First-principles data

According to r2SCAN meta-GGA, Cs₂KRh(CN)₆ (P2₁/c) has a maximum phonon frequency of 2222 cm-1, a centroid of the phonon DOS of 484 cm-1, a Debye temperature from the mean lattice vibrational frequency of 928 K, a widest phononic band gap of 1634 cm-1, a vibrational zero-point energy of 90.0 meV/atom and a specific isochoric heat capacity c_v at T = 298 K of 0.533 J/g·K.

At the r2SCAN meta-GGA level, Ba3AgBiO6 (R-3c) shows a maximum phonon frequency of 555 cm-1, a centroid of the phonon DOS of 224 cm-1, a Debye temperature from the mean lattice vibrational frequency of 430 K, a widest phononic band gap of 40 cm-1, a vibrational zero-point energy of 41.7 meV/atom and a specific isochoric heat capacity c_v at T = 298 K of 0.293 J/g·K.

According to r2SCAN+rVV10, BaSn₂O₂(OH)₂ (P2₁/m) has a maximum phonon frequency of 3668 cm-1, a zone-center wavenumber ν_LO of the highest longitudinal mode of 3668 cm-1, a centroid of the phonon DOS of 569 cm-1, a Debye temperature from the mean lattice vibrational frequency of 1092 K, a widest phononic band gap of 2245 cm-1 and a vibrational zero-point energy of 105.9 meV/atom.

At the r2SCAN meta-GGA level, MgRh₂SnO₆ (R3) shows a maximum phonon frequency of 658 cm-1, a zone-center wavenumber ν_LO of the highest longitudinal mode of 658 cm-1, a centroid of the phonon DOS of 396 cm-1, a Debye temperature from the mean lattice vibrational frequency of 760 K, a widest phononic band gap of 41 cm-1 and a vibrational zero-point energy of 73.7 meV/atom.

According to r2SCAN meta-GGA, Rb₂PtH₆ (Fm3̄m) has a maximum phonon frequency of 2131 cm-1, a centroid of the phonon DOS of 776 cm-1, a Debye temperature from the mean lattice vibrational frequency of 1488 K, a widest phononic band gap of 816 cm-1, a vibrational zero-point energy of 144.3 meV/atom and a specific isochoric heat capacity c_v at T = 298 K of 0.311 J/g·K.

At the r2SCAN+U level, CrSnO₄ (P2₁/c) (remark: may be too low, without LO-TO splitting) shows a maximum phonon frequency of 774 cm-1.

At the r2SCAN meta-GGA level, BiInO₃ (R3c) shows a maximum phonon frequency of 619 cm-1, a centroid of the phonon DOS of 279 cm-1, a Debye temperature from the mean lattice vibrational frequency of 536 K, a widest phononic band gap of 36 cm-1, a vibrational zero-point energy of 52.0 meV/atom and a specific isochoric heat capacity c_v at T = 298 K of 0.280 J/g·K.

At the r2SCAN meta-GGA level, Mn₃Co₄Ga (I4/mmm) shows a maximum phonon frequency of 328 cm-1, a centroid of the phonon DOS of 225 cm-1, a Debye temperature from the mean lattice vibrational frequency of 431 K, a widest phononic band gap of 0 cm-1, a vibrational zero-point energy of 41.8 meV/atom and a specific isochoric heat capacity c_v at T = 298 K of 0.383 J/g·K.

According to r2SCAN+U, MgMnSiO₅ (P1̄) has a maximum phonon frequency of 1017 cm-1, a zone-center wavenumber ν_LO of the highest longitudinal mode of 1000 cm-1, a centroid of the phonon DOS of 468 cm-1, a Debye temperature from the mean lattice vibrational frequency of 897 K, a widest phononic band gap of 46 cm-1 and a vibrational zero-point energy of 87.0 meV/atom.

At the r2SCAN meta-GGA level, Y₃BiO₆ (R3̄) shows a maximum phonon frequency of 599 cm-1 and a zone-center wavenumber ν_LO of the highest longitudinal mode of 595 cm-1.

According to r2SCAN meta-GGA, PrPS₄ (I4₁/acd) has a maximum phonon frequency of 591 cm-1, a centroid of the phonon DOS of 250 cm-1, a Debye temperature from the mean lattice vibrational frequency of 479 K, a widest phononic band gap of 127 cm-1, a vibrational zero-point energy of 46.4 meV/atom and a specific isochoric heat capacity c_v at T = 298 K of 0.429 J/g·K.

According to r2SCAN+rVV10, ordered CdGeAs₁.₅P₀.₅ (C2) has a maximum phonon frequency of 369 cm-1, a zone-center wavenumber ν_LO of the highest longitudinal mode of 369 cm-1, a centroid of the phonon DOS of 175 cm-1, a Debye temperature from the mean lattice vibrational frequency of 336 K, a widest phononic band gap of 43 cm-1 and a vibrational zero-point energy of 32.5 meV/atom.

At the r2SCAN+U level, CoB₂O₄ (C2/c) shows a maximum phonon frequency of 1225 cm-1, a zone-center wavenumber ν_LO of the highest longitudinal mode of 1221 cm-1, a centroid of the phonon DOS of 603 cm-1, a Debye temperature from the mean lattice vibrational frequency of 1157 K, a widest phononic band gap of 0 cm-1 and a vibrational zero-point energy of 112.1 meV/atom.

At the r2SCAN meta-GGA level, 6H-Ba₃ZnSb₂O₉ shows a maximum phonon frequency of 754 cm-1, a centroid of the phonon DOS of 296 cm-1, a Debye temperature from the mean lattice vibrational frequency of 568 K, a widest phononic band gap of 24 cm-1, a vibrational zero-point energy of 55.1 meV/atom and a specific isochoric heat capacity c_v at T = 298 K of 0.353 J/g·K.

According to r2SCAN+U, MnSc₂CrO₆ (P2₁/c) has a maximum phonon frequency of 734 cm-1, a zone-center wavenumber ν_LO of the highest longitudinal mode of 732 cm-1, a centroid of the phonon DOS of 384 cm-1, a Debye temperature from the mean lattice vibrational frequency of 736 K, a widest phononic band gap of 0 cm-1 and a vibrational zero-point energy of 71.4 meV/atom.

According to r2SCAN+rVV10, ordered CdSnAs₁.₅P₀.₅ (C2) (remark: may be too low, without LO-TO splitting) has a maximum phonon frequency of 333 cm-1.

At the r2SCAN meta-GGA level, LiCrSnS₄ (Imma) shows a maximum phonon frequency of 421 cm-1, a zone-center wavenumber ν_LO of the highest longitudinal mode of 413 cm-1, a centroid of the phonon DOS of 247 cm-1, a Debye temperature from the mean lattice vibrational frequency of 474 K, a widest phononic band gap of 0 cm-1 and a vibrational zero-point energy of 46.0 meV/atom.

According to r2SCAN meta-GGA, LiCa2SiN3 (P21/c) has a maximum phonon frequency of 949 cm-1, a zone-center wavenumber ν_LO of the highest longitudinal mode of 949 cm-1, a centroid of the phonon DOS of 404 cm-1, a Debye temperature from the mean lattice vibrational frequency of 775 K, a widest phononic band gap of 40 cm-1 and a vibrational zero-point energy of 75.2 meV/atom.

According to r2SCAN+rVV10, CrPS₄ (P1̄) has a maximum phonon frequency of 657 cm-1, a zone-center wavenumber ν_LO of the highest longitudinal mode of 652 cm-1, a centroid of the phonon DOS of 278 cm-1, a Debye temperature from the mean lattice vibrational frequency of 532 K, a widest phononic band gap of 83 cm-1 and a vibrational zero-point energy of 51.6 meV/atom.

According to r2SCAN meta-GGA, Ba2N2F (C2/c) has a maximum phonon frequency of 1313 cm-1, a centroid of the phonon DOS of 266 cm-1, a Debye temperature from the mean lattice vibrational frequency of 510 K, a widest phononic band gap of 699 cm-1, a vibrational zero-point energy of 49.5 meV/atom and a specific isochoric heat capacity c_v at T = 298 K of 0.330 J/g·K.

At the r2SCAN+U level, SrMn₃(PO₄)₃ (Imma) shows a maximum phonon frequency of 1164 cm-1, a zone-center wavenumber ν_LO of the highest longitudinal mode of 1163 cm-1, a centroid of the phonon DOS of 456 cm-1, a Debye temperature from the mean lattice vibrational frequency of 874 K, a widest phononic band gap of 166 cm-1 and a vibrational zero-point energy of 84.7 meV/atom.

According to r2SCAN meta-GGA, SrCa₂F₆ (I4/mmm) has a maximum phonon frequency of 449 cm-1, a zone-center wavenumber ν_LO of the highest longitudinal mode of 449 cm-1, a centroid of the phonon DOS of 242 cm-1, a Debye temperature from the mean lattice vibrational frequency of 465 K, a widest phononic band gap of 0 cm-1 and a vibrational zero-point energy of 45.1 meV/atom.

According to r2SCAN+U, Mn₂ZrGe₄O₁₂ (P4/nbm) has a maximum phonon frequency of 884 cm-1, a zone-center wavenumber ν_LO of the highest longitudinal mode of 851 cm-1, a centroid of the phonon DOS of 395 cm-1, a Debye temperature from the mean lattice vibrational frequency of 757 K, a widest phononic band gap of 123 cm-1 and a vibrational zero-point energy of 73.4 meV/atom.

According to r2SCAN meta-GGA, ordered ZnSn₀.₅Si₀.₅N₂ (Pmn2₁) has a maximum phonon frequency of 893 cm-1, a zone-center wavenumber ν_LO of the highest longitudinal mode of 893 cm-1, a centroid of the phonon DOS of 428 cm-1, a Debye temperature from the mean lattice vibrational frequency of 821 K, a widest phononic band gap of 93 cm-1 and a vibrational zero-point energy of 79.6 meV/atom.